DFT results

Compound & Space group & Functional & Remark & Result \\
\hline
β-CoAl & - & SevenNet-l3i5 (machine-learned potential) & - & volume of the unit cell (2 atoms) 23.26 Å³; volume per atom 11.63 Å³ \\
NbS & P-6m2, #187 & rev-vdW-DF2 & - & cell volume V (Z = 1) 31.51 Å³; volume per atom 15.76 Å³ \\
Fe2SnGe & P-3m1 & DFT (r2SCAN) & - & conventional cell volume 1420 Å³; number of atoms in the cell 72 \\
YSc$_4$Al$_3$N$_8$ & Pm, #6 & SevenNet-l3i5 (machine-learned potential) & - & unit cell volume 174.6 Å³; number of formula units Z 1 \\
Y$_2$BiO$_2$ & I4/mmm, #139 & DFT-LDA & - & unit cell volume 191.3 Å³; number of atoms in the cell 10 \\
W$_2$Zr$_2$S$_3$Se$_5$ & P3m1, #156 & GFN1-xTB (tight binding) & doubtful: it relaxed to a cell whose proportions differ from the given one's by over 8% & volume of the unit cell 243.8 Å³; number of formula units Z 1 \\
Sc$_2$TaRu$_3$Si$_3$ & Amm2, #38 & DFT (PBEsol) & - & unit cell volume (Z = 2) 267.6 Å³; volume per atom 14.87 Å³ \\
ordered K$_{0.5}$Li$_{0.5}$YCl$_4$ & P2/m, #10 & r2SCAN+rVV10 & - & unit cell volume (12 atoms) 329.2 Å³ \\